## HgMn3Se3Te [P3m1, #156]
HSE06 results
remark: not the ground state
net moment per formula unit: 15.00 μB

## CuBe3 [P63/mmc, #194]
r2SCAN results
magnetic moment per formula unit: 0.00 μB

## Ti6GeTe2 [P-62m, #189]
r2SCAN results
magnetic moment: 2.33 μB/formula unit

## MnS [I-4m2, #119]
PBE+U results
total spin moment: 0.00 μB per formula unit

## AgSe [Cmcm, #63]
r2SCAN results
M_tot per f.u.: 0.00 Bohr magnetons

## CsTlTi2O5 [Cm, #8]
HSE06 results
net moment: 0.00 μB/formula unit

## Sr2Mn2OTe2F2 [I4/mmm, #139]
HISS results
net magnetic moment: 0.00 μB per formula unit

## Hf2VTe6 [C2/m]
HSE06+D3(BJ) results
remark: other calculations of this phase find no net moment
magnetic moment: 1.87 μB per formula unit

## double perovskite Ba2MgTeO6
PBE results
net moment: 0.00 μB/formula unit

## W4O11 [P2/m]
r2SCAN results
net magnetic moment: 0.00 μB/formula unit

## Rb2AgVSe4 [Fddd, #70]
r2SCAN+rVV10 results
net moment per formula unit: 0.00 μB

## Lu4AsS3 [I4/mmm, #139]
r2SCAN+rVV10 results
magnetic moment per formula unit: 0.00 μB

## Cu3MnSb2 [P4mm, #99]
PW91 results
magnetic moment: 3.84 μB/formula unit

## Bi2MoO5 [Cmmm]
r2SCAN+rVV10 results
net magnetic moment: 0.00 μB per formula unit

## Cs2Ba2TiNb2O10 [Cmce, #64]
r2SCAN results
magnetic moment: 0.00 μB per formula unit

## Mg2In4GaSn [P4/mmm, #123]
PBE results
total magnetic moment: 0.00 μB per formula unit

## covellite CuS [P63/mmc, #194]
LDA results
total magnetic moment: 0.00 μB per formula unit

## V4C2N [R-3m, #166]
r2SCAN results
magnetic moment: 0.00 μB per formula unit

## Mo2ReP3 [P-62m, #189]
r2SCAN results
total spin moment per formula unit: 0.00 μB

## K2Li2Th3P4 [P3m1]
r2SCAN+rVV10 results
magnetic moment: 0.00 μB per formula unit

## CeOs2Si2 [I4/mmm, #139]
r2SCAN results
total magnetic moment: 0.99 μB per formula unit

## Li8Pb3 [R-3m, #166]
r2SCAN+rVV10 results
total magnetic moment: 0.00 μB/formula unit

## Fe3Si [Fm-3m, #225]
r2SCAN+rVV10 results
M_tot per f.u.: 6.05 Bohr magnetons

## Mg2RuH6 [R-3]
r2SCAN+rVV10 results
net moment: 0.00 μB/formula unit